DFT results

an independent-particle absorption spectrum (r2SCAN, shifted to HSE06's gap) predicts that K3BaYZrSb4 (P1) has a calculated energy of the absorption threshold above the fundamental gap of 0.21 eV.
r2SCAN meta-GGA predicts that FeNi5Pt6 (Immm) has a Fe-site V_zz of -1.31 ×10²¹ V/m² and an EFG asymmetry parameter η at the Fe site of 0.08.
r2SCAN meta-GGA predicts that Au8In3 (C2/m) has an optical absorption per unit volume of a small spherical particle in water between 400 and 700 nm of 18 μm²/μm³ and an optical absorption per unit volume of a small spherical particle in water between 700 and 1350 nm of 2.4 μm²/μm³.
r2SCAN meta-GGA gives CeNiP2 (I-4m2) an avg. Im ε_inter for λ from 800 to 2500 nm of 21.